DFT-PBEsol run on NaBaSnNbO6 in F-43m finished: Hill-averaged Poisson ratio = 0.261, longitudinal sound speed in the polycrystalline material = 7.103 km/s, shear sound speed (polycrystalline) = 4.040 km/s, θD^el = 566.3 K
DFT (r2SCAN) run on Sc6Al2O in Fm-3m finished: Hill-averaged Poisson ratio = 0.249, longitudinal sound speed in the polycrystalline material = 6.806 km/s, shear sound speed (polycrystalline) = 3.935 km/s, θD^el = 485.7 K